Computed values

HSE run on ordered GeSe₀.₂₅S₀.₇₅ [P1̄], F at the S position (F_S), site 2i at 0.3 0.81 0.85 finished: (-1/+1) CTL above the VBM = 1.01 eV, (-1/+1) CTL below the CBM = 0.63 eV
HSE run on MgHg2CdTe4 [I-42m], F on Te's site finished: (0/+1) CTL above the VBM = 1.11 eV, (0/+1) CTL below the CBM = 0.00 eV
HSE run on ordered Ga₀.₅Al₀.₅N [I4̄2d], N self-interstitial (Nᵢ) finished: (+1/+2) CTL above the VBM = 0.48 eV, (+1/+2) CTL below the CBM = 3.75 eV, (0/+1) CTL above the VBM = 2.07 eV, (0/+1) CTL below the CBM = 2.16 eV, (-1/0) CTL above the VBM = 3.18 eV, (-1/0) CTL below the CBM = 1.05 eV
r²SCAN with HSE06 band edges run on Ba2NdSbO6 [R-3], Ba vacancy (remark: 4f levels left out) finished: (-2/-1) CTL above the VBM = 1.05 eV, (-2/-1) CTL below the CBM = 4.67 eV